r2SCAN+rVV10 gives GeSiF6 [Fmmm] an electron affinity E_EA of the free-standing monolayer of 3.48 eV, a layer thickness between outermost atomic planes of 2.36 Å, a center-to-center distance between adjacent layers in the bulk of 5.02 Å and a distance of closest approach between atoms of different layers of 2.77 Å.

r2SCAN+rVV10 gives C4H10ClNO2 [P2_1/c, no. 14] a C 2p PDOS per atom integrated over occupied states of 2.7, a centre of gravity of the occupied C 2p states with respect to the top of the valence band of -4.79 eV, a H 1s PDOS per atom integrated over occupied states of 0.6, a centre of gravity of the occupied H 1s states with respect to the top of the valence band of -5.08 eV, an O 2p PDOS per atom integrated over occupied states of 4.5 and a centre of gravity of the occupied O 2p states with respect to the top of the valence band of -3.64 eV.

r2SCAN gives Y2Ru3Ga [R-3m, no. 166] an electric field gradient (EFG) V_zz at gallium nuclei of -7.23 ×10²¹ V/m², an EFG asymmetry parameter η at the Ga site of 0.00, a size of the Ga NMR quadrupolar coupling C_Q of 29.9 MHz and a highest ν_NQR(Ga) of 15.0 MHz.

TM predicts that a neutral missing zinc atom (VZn) (site 2 of 5) in Cd2Zn5S6Se [R3m, no. 160] (42-atom cell, μ_i = μ_i(pure element)) (remark: doubtful: it includes the strain energy of another functional's geometry) has an energy of formation of 3.77 eV.

r2SCAN gives aluminum niobate (AlNbO4) [F-43m, no. 216] an electron band mass of 2.38 m0.

r2SCAN predicts that GdLuO3 [Pnma, no. 62] has a formation energy of -3.75 eV per atom.

LDA (VWN) gives Mg2CdZn3Te6 [P3m1, no. 156] a calculated lowest direct band-gap energy E_dir of 0.928 eV.

r2SCAN predicts that Pd6CuAl5 [Immm, no. 71] has an electric field gradient (EFG) V_zz at copper nuclei of -0.23 ×10²¹ V/m², an EFG asymmetry parameter η at the Cu site of 0.59, a size of the Cu NMR quadrupolar coupling C_Q of 1.21 MHz and a highest ν_NQR(Cu) of 0.637 MHz.

r2SCAN gives Ba2Pt7Al12 [P-6, no. 174] a spectral width of the hyperbolic regime of 0.00 eV and a mean interband ε″ (800–2500 nm) of 38.

r2SCAN predicts that Mn2MoAl [Fm-3m] has a R at λ = 450 nm of 50 %, a R at λ = 550 nm of 51 %, a R at λ = 633 nm of 47 % and a R at λ = 650 nm of 48 %.

r2SCAN+U predicts that BaFeTeO6 [P312, no. 149] has a convex hull distance ΔE_hull of 13 meV/atom, a mass density of 5.14 g/cm³ and a ΔE_f with SOC of -1.817 eV per atom.

r2SCAN gives a sulfur–zinc defect pair (SAs–ZnGa) in CuAu-I ordered InGaAs2 (long-range-ordered alloy) a lowest calculated energy vs. the NN pair (charge 0, separation 4.84 Å) of 0.28 eV and a lowest calculated energy vs. the NN pair (charge 0, separation 5.01 Å) of 0.30 eV.